DFT results

DFT (r2SCAN) predicts that Cr<sub>4</sub>GaAgSe<sub>8</sub> (F-43m) has a magnetization of 0.46 T.
r²SCAN+rVV10 gives Ta<sub>3</sub>MnSe<sub>8</sub> (Imm2) a magnetization of 0.058 T and a Fermi-level spin polarization of -20 %.
DFT (r2SCAN) predicts that Pt<sub>12</sub>CrHf<sub>3</sub> (P4/mmm) has a magnetization of 0.16 T and a Fermi-level spin polarization of 38 %.
r²SCAN+rVV10 gives MgAg<sub>5</sub>Cl<sub>12</sub> (C2/m) a magnetization of 0.028 T.
r²SCAN+rVV10 predicts that NiGd<sub>6</sub>Te<sub>2</sub> (P-62m) has a magnetization of 2.27 T and a Fermi-level spin polarization of -5 %.
DFT (r2SCAN) gives GaCo<sub>8</sub>Hf<sub>3</sub> (R3m) a magnetization of 0.68 T and a Fermi-level spin polarization of -57 %.
DFT (r2SCAN) gives CrPdLaO<sub>6</sub> (P-31c) a magnetization of 0.10 T.
DFT (r2SCAN) predicts that Ni<sub>6</sub>CoMo (Amm2) has a magnetization of 0.35 T and a Fermi-level spin polarization of -66 %.
DFT (r2SCAN) gives Fe₆IrPt (No. 123) a magnetization of 2.15 T and a Fermi-level spin polarization of -55 %.
DFT (r2SCAN) gives ZrCrFe (Amm2) a magnetization of 0.23 T and a Fermi-level spin polarization of 30 %.
DFT (r2SCAN) predicts that ScNpTiO6 (P42nm) has a magnetization of 0.21 T.
r²SCAN+U+rVV10 predicts that NiKBr<sub>4</sub> (P-1) has a magnetization of 0.070 T and a Fermi-level spin polarization of 98 %.
DFT (r2SCAN) gives Zn<sub>9</sub>Co<sub>2</sub>Zr<sub>3</sub> (Immm) a magnetization of 0.11 T and a Fermi-level spin polarization of -10 %.
DFT (r2SCAN) predicts that PtMn<sub>2</sub>Cr (I4/mmm) has a magnetization of 0.89 T and a Fermi-level spin polarization of -3 %.
DFT (r2SCAN) gives Ni<sub>15</sub>Fe<sub>4</sub>As (P4/mmm) a magnetization of 1.21 T and a Fermi-level spin polarization of -54 %.
DFT (r2SCAN) gives TcPb<sub>2</sub>Na<sub>3</sub>O<sub>6</sub> (C2/m) a magnetization of 0.14 T and a Fermi-level spin polarization of 100 %.
r²SCAN+U predicts that InNiO<sub>3</sub> (Pnma) has a magnetization of 0.23 T and a Fermi-level spin polarization of 100 %.
DFT (r2SCAN) gives YSc2PdO (P4/mmm) a magnetization of 0.087 T and a Fermi-level spin polarization of 1 %.
DFT (r2SCAN) predicts that YYbGe<sub>2</sub>O<sub>7</sub> (C2) has a magnetization of 0.076 T.
r²SCAN+U gives NiB<sub>2</sub>S<sub>4</sub>O<sub>16</sub> (C2/c) a magnetization of 0.087 T.
DFT (r2SCAN) predicts that SrCuPuO5 (C2/c) has a magnetization of 0.097 T and a Fermi-level spin polarization of 100 %.
DFT (r2SCAN) predicts that Ni<sub>5</sub>S<sub>4</sub> (I-42m) has a magnetization of 0.11 T and a Fermi-level spin polarization of 4 %.
r²SCAN+rVV10 predicts that Al<sub>3</sub>BaBr<sub>12</sub> (R3c) has a magnetization of 0.018 T and a Fermi-level spin polarization of -85 %.
r²SCAN+U gives RhMnAsO<sub>6</sub> (P-31c) a magnetization of 0.38 T and a Fermi-level spin polarization of 100 %.
DFT (r2SCAN) predicts that Na<sub>5</sub>TeO<sub>6</sub> (C2/m) has a magnetization of 0.079 T and a Fermi-level spin polarization of -99 %.
r²SCAN+U predicts that CuFeP<sub>2</sub>O<sub>8</sub> (P1) has a magnetization of 0.25 T and a Fermi-level spin polarization of 99 %.
DFT (r2SCAN) predicts that Ba8Ge2P (C2/m) has a magnetization of 0.049 T and a Fermi-level spin polarization of 12 %.
DFT (r2SCAN) predicts that LaYIn4 (Imm2) has a magnetization of 0.036 T and a Fermi-level spin polarization of -9 %.
DFT (r2SCAN) gives Ta<sub>3</sub>Cr<sub>5</sub>N<sub>4</sub> (P4mm) a magnetization of 0.14 T and a Fermi-level spin polarization of -14 %.
DFT (r2SCAN) predicts that AuSc<sub>4</sub>GeC<sub>2</sub> (P-6m2) has a magnetization of 0.053 T and a Fermi-level spin polarization of 40 %.
r²SCAN+U+rVV10 predicts that Cs5FeO4 (P21/c) has a magnetization of 0.12 T.
DFT (r2SCAN) predicts that CaCu5-type Fe<sub>5</sub>Th has a magnetization of 1.47 T and a Fermi-level spin polarization of -59 %.